Computed values

Within DFT-r2SCAN, Zr8NbV15O56 [R3] is found to have a unit cell volume (hexagonal axes, Z = 3) of 4262 Å³. Within DFT-r2SCAN, monoclinic Ga5Al3P5As3 [Pm] is found to have a conventional cell volume of 345.1 Å³ and a number of atoms in the cell of 16. SnSi2O6 [C2] was studied in MACE-MPA-0 (machine-learned potential), where its volume of the conventional unit cell equals 268.1 Å³, its number of formula units Z equals 2 and its volume per atom equals 14.90 Å³. tetragonal LaTiPt2Ga [I-4m2] was studied in r²SCAN+SOC, where its cell volume (10 atoms) equals 199.1 Å³. Within DFT-r2SCAN, cubic CsBa2Tl [Fm-3m] is found to have a unit-cell volume (16 atoms) of 704.6 Å³ and a volume per atom of 44.04 Å³. monoclinic Na3LiTh2Se6 [C2/m] was studied in r²SCAN+rVV10, where its unit cell volume equals 629.3 Å³ and its number of formula units Z equals 2. Within DFT-r2SCAN, monoclinic AgCu3O4 [P2/m] is found to have a conventional cell volume of 187.4 Å³, a number of atoms in the cell of 16 and a volume per atom of 11.71 Å³. Within DFT-r2SCAN, tetragonal Rb2AgNbO4 [I-4] is found to have a unit-cell volume (16 atoms) of 311.4 Å³ and a volume per atom of 19.46 Å³. tetragonal ScCoGa5 [P4/mmm] was studied in DFT-r2SCAN, where its cell volume equals 110.3 Å³ and its number of formula units Z equals 1. Within r²SCAN+rVV10, orthorhombic Rb2NiP2 [Cmcm] is found to have a volume of the unit cell of 524.4 Å³ and a number of formula units Z of 4. Within DFT-r2SCAN, orthorhombic MgPb2Zn3Te6 [Pmm2] is found to have a unit-cell volume of 419.7 Å³ and a number of formula units Z of 1. Within DFT-r2SCAN, cubic Sc2PtAl [Fm-3m] is found to have a cell volume V (Z = 4) of 296.5 Å³.